We ran r²SCAN on LaGdCu$_2$O$_2$S$_2$ (#99) and found that its shortest Gd–O bond length is 2.26 Å, its shortest La–O bond length is 2.35 Å and its shortest Cu–S bond length is 2.38 Å. We ran r2SCAN+rVV10 on Mg3GeI8 (R-3m) and found that its shortest Mg–I bond length is 2.93 Å and its shortest Ge–I bond length is 2.98 Å. When C$_{20}$H$_{10}$Cl$_2$N$_2$O$_2$ (dichloroquinacridone) (#2) is calculated with r2SCAN+rVV10, the shortest H–N bond length is 1.02 Å, the shortest C–H bond length is 1.08 Å, the shortest C–O bond length is 1.24 Å, the shortest C–N bond length is 1.36 Å, the shortest C–C bond length is 1.37 Å and the shortest C–Cl bond length is 1.74 Å. When Ti3Sb (Cmcm) is calculated with r²SCAN, the shortest Ti–Ti bond length is 2.73 Å and the shortest Ti–Sb bond length is 2.82 Å.